Formula  Functional  Remark  Density [g/cm3]  Young modulus [GPa]  Average cation coordination number  Mean bond length [Å]  Formation energy relative to the pure elements [eV/atom]
a-Si0.82Al0.18O1.319N0.394  r2SCAN+rVV10  a learned potential made the glass  2.536  108.045  3.991  1.680  -2.465